Calculated properties

r2SCAN with HSE06 band edges run on Ba₄AgAuO₆ in No. 63, native gold interstitial, in the growth that favours it most (remark: further charges may be stable) finished: formation energy E_f of the defect with charge 0 for a Fermi level at the top of the valence band = 3.73 eV, formation energy E_f of the defect with charge -1 for a Fermi level at the top of the valence band = 5.96 eV
r2SCAN with HSE06 band edges run on Si₂(CN₂)N₂ in No. 41, arsenic substitutional on silicon, in equilibrium with the phases into which the crystal would decompose (remark: further charges may be stable) finished: formation energy E_f of the defect with charge +1 for a Fermi level at the top of the valence band = -0.10 eV, formation energy E_f of the defect with charge 0 for a Fermi level at the top of the valence band = 2.35 eV, formation energy E_f of the defect with charge -1 for a Fermi level at the top of the valence band = 4.95 eV
r2SCAN with HSE06 band edges run on pyrochlore yttrium pyrogermanate, native yttrium interstitial, in the growth that favours it most (remark: further charges may be stable) finished: formation energy E_f of the defect with charge +1 for a Fermi level at the top of the valence band = 5.15 eV, formation energy E_f of the defect with charge 0 for a Fermi level at the top of the valence band = 10.32 eV
r2SCAN with HSE06 band edges run on Zr3N4 in Pnma, Pr on Zr's site, site 4c at 0.23 0.25 0.85, in equilibrium with the phases into which the crystal would decompose finished: formation energy E_f of the defect with charge 0 for a Fermi level at the top of the valence band = 2.99 eV, formation energy E_f of the defect with charge -1 for a Fermi level at the top of the valence band = 2.99 eV
r2SCAN+rVV10 with HSE06 band edges run on Ca₄As₃ in No. 55, phosphorus substitutional on arsenic, site 8i at 0.16 0.18 0.23, in the growth that favours it most (remark: further charges may be stable) finished: formation energy E_f of the defect with charge +2 for a Fermi level at the top of the valence band = -0.32 eV, formation energy E_f of the defect with charge 0 for a Fermi level at the top of the valence band = -0.02 eV
r2SCAN with HSE06 band edges run on SrSnO₃ (strontium stannate) in No. 63, tin antisite on the strontium site, in the growth that favours it most finished: formation energy E_f of the defect with charge +2 for a Fermi level at the top of the valence band = -3.89 eV, formation energy E_f of the defect with charge +1 for a Fermi level at the top of the valence band = -1.42 eV, formation energy E_f of the defect with charge 0 for a Fermi level at the top of the valence band = 0.83 eV
r2SCAN+rVV10 with HSE06 band edges run on Ge2P2S6 in Pc, F on S's site, site 2a at 0.48 0.45 0.28, in the growth that favours it most (remark: further charges may be stable) finished: formation energy E_f of the defect with charge +1 for a Fermi level at the top of the valence band = -0.13 eV, formation energy E_f of the defect with charge -1 for a Fermi level at the top of the valence band = 2.46 eV
r2SCAN with HSE06 band edges run on stillwellite-type barium borophosphate, fluorine substitutional on oxygen, site 6c at 0.14 0.57 0.7, in the growth that favours it most (remark: further charges may be stable) finished: formation energy E_f of the defect with charge +1 for a Fermi level at the top of the valence band = -2.34 eV, formation energy E_f of the defect with charge 0 for a Fermi level at the top of the valence band = 2.60 eV, formation energy E_f of the defect with charge -1 for a Fermi level at the top of the valence band = 6.23 eV
r2SCAN+rVV10 with HSE06 band edges run on Au(SeO₃)Cl in No. 2, cobalt substitutional on gold, site 2i at 0.0 0.58 0.19, in equilibrium with the phases into which the crystal would decompose finished: formation energy E_f of the defect with charge +1 for a Fermi level at the top of the valence band = 0.43 eV, formation energy E_f of the defect with charge 0 for a Fermi level at the top of the valence band = 0.99 eV, formation energy E_f of the defect with charge -1 for a Fermi level at the top of the valence band = 3.32 eV
r2SCAN+rVV10 with HSE06 band edges run on InSiTe₃ in No. 162, tellurium-site vacancy, in the growth that favours it most finished: formation energy E_f of the defect with charge +2 for a Fermi level at the top of the valence band = 0.93 eV, formation energy E_f of the defect with charge +1 for a Fermi level at the top of the valence band = 1.18 eV, formation energy E_f of the defect with charge 0 for a Fermi level at the top of the valence band = 1.45 eV, formation energy E_f of the defect with charge -2 for a Fermi level at the top of the valence band = 4.08 eV
r2SCAN with HSE06 band edges run on Cd₂BeO₃ in No. 36, nitrogen substitutional on oxygen, site 8b at 0.14 0.19 0.55, in the growth that favours it most finished: formation energy E_f of the defect with charge +1 for a Fermi level at the top of the valence band = 2.39 eV, formation energy E_f of the defect with charge 0 for a Fermi level at the top of the valence band = 3.31 eV, formation energy E_f of the defect with charge -1 for a Fermi level at the top of the valence band = 4.97 eV
r2SCAN+rVV10 with HSE06 band edges run on CsCdAsSe3 in P21/c, Li on Cd's site, in the growth that favours it most (remark: further charges may be stable) finished: formation energy E_f of the defect with charge 0 for a Fermi level at the top of the valence band = 0.70 eV, formation energy E_f of the defect with charge -1 for a Fermi level at the top of the valence band = 1.28 eV
r2SCAN+rVV10 with HSE06 band edges run on Cu2MoSe4 in P-42m, Mo vacancy, in the growth that favours it most finished: formation energy E_f of the defect with charge +1 for a Fermi level at the top of the valence band = 1.50 eV, formation energy E_f of the defect with charge 0 for a Fermi level at the top of the valence band = 1.81 eV, formation energy E_f of the defect with charge -1 for a Fermi level at the top of the valence band = 2.75 eV, formation energy E_f of the defect with charge -2 for a Fermi level at the top of the valence band = 4.32 eV
r2SCAN with HSE06 band edges run on CaHfTi2O7 in P-1, F on O's site, site 2i at 0.04 0.88 0.42, in the growth that favours it most (remark: further charges may be stable) finished: formation energy E_f of the defect with charge +1 for a Fermi level at the top of the valence band = -3.68 eV
r2SCAN+rVV10 with HSE06 band edges run on antifluorite Na2Se in Fm-3m, V on Na's site, in the growth that favours it most finished: formation energy E_f of the defect with charge +3 for a Fermi level at the top of the valence band = -1.19 eV, formation energy E_f of the defect with charge +2 for a Fermi level at the top of the valence band = -1.69 eV, formation energy E_f of the defect with charge +1 for a Fermi level at the top of the valence band = -0.57 eV, formation energy E_f of the defect with charge 0 for a Fermi level at the top of the valence band = 2.24 eV
r2SCAN with HSE06 band edges run on monoclinic GaAlO3 in C2/m, F on O's site, site 4i at 0.17 0 0.62, in the growth that favours it most (remark: further charges may be stable) finished: formation energy E_f of the defect with charge +1 for a Fermi level at the top of the valence band = -2.51 eV, formation energy E_f of the defect with charge -1 for a Fermi level at the top of the valence band = 7.66 eV
r2SCAN with HSE06 band edges run on Ba3ZnPtO6 in R-3c, N on O's site, in the growth that favours it most finished: formation energy E_f of the defect with charge 0 for a Fermi level at the top of the valence band = 3.56 eV, formation energy E_f of the defect with charge -1 for a Fermi level at the top of the valence band = 5.44 eV
r2SCAN+rVV10 with HSE06 band edges run on CuSbS₃ in No. 148, magnesium substitutional on copper, in the growth that favours it most finished: formation energy E_f of the defect with charge +1 for a Fermi level at the top of the valence band = -0.23 eV, formation energy E_f of the defect with charge 0 for a Fermi level at the top of the valence band = 0.63 eV
r2SCAN with HSE06 band edges run on inverse spinel magnesium orthostannate in No. 74, chlorine substitutional on oxygen, site 8h at 0 0.02 0.24, in the growth that favours it most (remark: further charges may be stable) finished: formation energy E_f of the defect with charge +1 for a Fermi level at the top of the valence band = -1.62 eV, formation energy E_f of the defect with charge -1 for a Fermi level at the top of the valence band = 7.72 eV
r2SCAN+rVV10 with HSE06 band edges run on Er2MgSe4 in Fd-3m, interstitial H, in the growth that favours it most finished: formation energy E_f of the defect with charge +1 for a Fermi level at the top of the valence band = 0.47 eV, formation energy E_f of the defect with charge -1 for a Fermi level at the top of the valence band = 3.21 eV
r2SCAN with HSE06 band edges run on LiCl·H2O in Cmcm, F on O's site, in the growth that favours it most finished: formation energy E_f of the defect with charge +1 for a Fermi level at the top of the valence band = -0.59 eV, formation energy E_f of the defect with charge -1 for a Fermi level at the top of the valence band = 5.90 eV
r2SCAN with HSE06 band edges run on rhombohedral lanthanum oxyfluoride in No. 166, native lanthanum interstitial, in the growth that favours it most (remark: further charges may be stable) finished: formation energy E_f of the defect with charge +3 for a Fermi level at the top of the valence band = -8.11 eV
r2SCAN with HSE06 band edges run on β-calcium metasilicate in No. 2, lanthanum substitutional on calcium, site 2i at 0.26 0.43 0.7, in the growth that favours it most (remark: further charges may be stable) finished: formation energy E_f of the defect with charge +1 for a Fermi level at the top of the valence band = -3.87 eV, formation energy E_f of the defect with charge -1 for a Fermi level at the top of the valence band = 8.17 eV, formation energy E_f of the defect with charge -2 for a Fermi level at the top of the valence band = 15.08 eV, formation energy E_f of the defect with charge -3 for a Fermi level at the top of the valence band = 22.12 eV
r2SCAN with HSE06 band edges run on triclinic CaSi₂O₅, lithium substitutional on calcium, site 2i at 0.11 0.53 0.21, in the growth that favours it most (remark: further charges may be stable) finished: formation energy E_f of the defect with charge +1 for a Fermi level at the top of the valence band = 2.46 eV, formation energy E_f of the defect with charge 0 for a Fermi level at the top of the valence band = 1.64 eV, formation energy E_f of the defect with charge -1 for a Fermi level at the top of the valence band = 3.23 eV
r2SCAN with HSE06 band edges run on La₂O₂(O₂) in No. 12, carbon substitutional on oxygen, site 4i at 0.43 0 0.57, in equilibrium with the phases into which the crystal would decompose finished: formation energy E_f of the defect with charge +2 for a Fermi level at the top of the valence band = 4.53 eV, formation energy E_f of the defect with charge +1 for a Fermi level at the top of the valence band = 6.16 eV, formation energy E_f of the defect with charge 0 for a Fermi level at the top of the valence band = 8.63 eV, formation energy E_f of the defect with charge -1 for a Fermi level at the top of the valence band = 12.20 eV, formation energy E_f of the defect with charge -2 for a Fermi level at the top of the valence band = 16.40 eV
r2SCAN with HSE06 band edges run on BaCu2SnS4 in P3121, Cu on Ba's site, in the growth that favours it most finished: formation energy E_f of the defect with charge 0 for a Fermi level at the top of the valence band = 2.10 eV, formation energy E_f of the defect with charge -1 for a Fermi level at the top of the valence band = 2.17 eV, formation energy E_f of the defect with charge -2 for a Fermi level at the top of the valence band = 4.42 eV, formation energy E_f of the defect with charge -3 for a Fermi level at the top of the valence band = 5.44 eV
r2SCAN+rVV10 with HSE06 band edges run on ordered Hg₀.₂₅Cd₀.₇₅Cl₂ in No. 166, native chlorine interstitial, in equilibrium with the phases into which the crystal would decompose finished: formation energy E_f of the defect with charge +2 for a Fermi level at the top of the valence band = 1.40 eV, formation energy E_f of the defect with charge +1 for a Fermi level at the top of the valence band = 0.81 eV, formation energy E_f of the defect with charge 0 for a Fermi level at the top of the valence band = 2.58 eV, formation energy E_f of the defect with charge -1 for a Fermi level at the top of the valence band = 4.62 eV
r2SCAN with HSE06 band edges run on HgCd₂O₃ in No. 166, fluorine substitutional on oxygen, site 3b at 0 0 0.5, in equilibrium with the phases into which the crystal would decompose (remark: further charges may be stable) finished: formation energy E_f of the defect with charge +1 for a Fermi level at the top of the valence band = -1.26 eV
r2SCAN with HSE06 band edges run on CaBi₆V₄O₂₀ in No. 2, cobalt substitutional on vanadium, site 2i at 0.34 0.38 0.25, in the growth that favours it most finished: formation energy E_f of the defect with charge -4 for a Fermi level at the top of the valence band = 12.78 eV
r2SCAN with HSE06 band edges run on Y₂ZnO₄ in No. 12, samarium substitutional on yttrium, site 4i at 0.34 0 0.19, in the growth that favours it most (remark: further charges may be stable) finished: formation energy E_f of the defect with charge 0 for a Fermi level at the top of the valence band = 0.03 eV
r2SCAN+rVV10 with HSE06 band edges run on Mg₂Al₂Se₅ in No. 164, silicon substitutional on aluminum, in the growth that favours it most finished: formation energy E_f of the defect with charge +1 for a Fermi level at the top of the valence band = 0.16 eV, formation energy E_f of the defect with charge -1 for a Fermi level at the top of the valence band = 2.58 eV
r2SCAN+rVV10 with HSE06 band edges run on GaAlSb2 in R3m, C on Sb's site, site 3a at 0 0 0.12, in the growth that favours it most finished: formation energy E_f of the defect with charge 0 for a Fermi level at the top of the valence band = 2.10 eV, formation energy E_f of the defect with charge -1 for a Fermi level at the top of the valence band = 2.13 eV